r2SCAN predicts that Y₂W₃Si₄ (P2₁/c) has a shortest Si–Si bond length of 2.51 Å, a d_NN(W–Si) of 2.52 Å and a d_NN(Y–Si) of 2.80 Å.

r2SCAN predicts that sodium monophosphide (P2₁2₁2₁) has a shortest P–P bond length of 2.22 Å and a d_NN(Na–P) of 2.87 Å.

r2SCAN gives BiRh₂O₅ (Cmcm) a d_NN(Rh–O) of 1.95 Å and a d_NN(Bi–O) of 2.08 Å.

r2SCAN gives BaMo₃Se₃ (P6₃/m) a shortest Mo–Mo bond length of 2.63 Å, a d_NN(Mo–Se) of 2.68 Å and a d_NN(Ba–Se) of 3.38 Å.

r2SCAN+U gives Sr4Cu6F19 (I23) a d_NN(Cu–F) of 1.91 Å and a d_NN(Sr–F) of 2.53 Å.

r2SCAN predicts that Ba₂Pd₆PtP (C2/m) has a d_NN(Pd–P) of 2.30 Å, a d_NN(Pd–Pt) of 2.70 Å and a d_NN(Ba–Pd) of 3.19 Å.

r2SCAN+rVV10 gives C₁₀H₂₂Br₂N₂ (C2/c) a d_NN(H–N) of 1.05 Å, a d_NN(C–H) of 1.09 Å and a d_NN(H–Br) of 2.18 Å.

r2SCAN+rVV10 predicts that Cs₃PmTm₂Te₆ (C2/m) has a d_NN(Tm–Te) of 3.07 Å, a d_NN(Pm–Te) of 3.15 Å and a d_NN(Cs–Te) of 3.73 Å.

r2SCAN+rVV10 gives C₈H₂₀N₂NiO₆ (P2₁/c) a d_NN(H–O) of 1.01 Å, a d_NN(N–H) of 1.02 Å, a d_NN(H–C) of 1.09 Å, a d_NN(C–O) of 1.26 Å and a d_NN(N–Ni) of 2.06 Å.

r2SCAN predicts that FeCu2Al4 (R-3m) has a d_NN(Cu–Al) of 2.45 Å and a d_NN(Fe–Al) of 2.51 Å.

r2SCAN predicts that Y₃RuO₆ (R3̄) has a d_NN(Ru–O) of 2.03 Å and a d_NN(Y–O) of 2.26 Å.

r2SCAN predicts that Zr₂AgZn₂ (P4/mbm) has a shortest Zn–Zn bond length of 2.50 Å, a d_NN(Ag–Zn) of 2.65 Å and a d_NN(Zr–Zn) of 2.77 Å.

r2SCAN predicts that LiZnGe (P6̄m2) has a d_NN(Zn–Ge) of 2.44 Å, a d_NN(Li–Zn) of 2.71 Å and a d_NN(Li–Ge) of 2.75 Å.

r2SCAN gives TiFeP (P2₁/m) a d_NN(Fe–P) of 2.29 Å and a d_NN(Ti–P) of 2.50 Å.

r2SCAN+U gives FeGeSbO6 (P42nm) a d_NN(Ge–O) of 1.89 Å, a d_NN(Sb–O) of 1.98 Å and a d_NN(Fe–O) of 2.00 Å.

r2SCAN+rVV10 predicts that silver indium telluride (P4̄m2) has a d_NN(Ag–Te) of 2.76 Å and a d_NN(In–Te) of 2.82 Å.

r2SCAN+U predicts that alpha-sodium vanadyl phosphate has a d_NN(P–O) of 1.54 Å, a d_NN(V–O) of 1.65 Å and a d_NN(Na–O) of 2.26 Å.

r2SCAN predicts that palladium monotelluride (Fm3̄m) has a d_NN(Pd–Te) of 2.78 Å.

r2SCAN+U gives MnCrTi(PO4)3 (R3c) a d_NN(P–O) of 1.50 Å, a d_NN(Ti–O) of 1.87 Å, a d_NN(Cr–O) of 1.93 Å and a d_NN(Mn–O) of 2.21 Å.

r2SCAN+rVV10 gives AuGaI₂Br₂ (P1) a d_NN(Ga–Br) of 2.32 Å and a d_NN(Au–I) of 2.57 Å.

r2SCAN gives Sc2O2S (P63/mmc) a d_NN(Sc–O) of 2.10 Å and a d_NN(Sc–S) of 2.72 Å.

r2SCAN gives Sc₂PdAuGa₄ (Amm2) a shortest Ga–Ga bond length of 2.53 Å, a d_NN(Pd–Ga) of 2.55 Å, a d_NN(Au–Ga) of 2.60 Å, a d_NN(Sc–Pd) of 2.82 Å and a d_NN(Sc–Au) of 2.86 Å.

r2SCAN predicts that Li2MgSiS4 (Pmn21) has a d_NN(Si–S) of 2.13 Å, a d_NN(Li–S) of 2.39 Å and a d_NN(Mg–S) of 2.43 Å.

r2SCAN+rVV10 gives NaBaBi (P6̄2m) a d_NN(Na–Bi) of 3.29 Å and a d_NN(Ba–Bi) of 3.60 Å.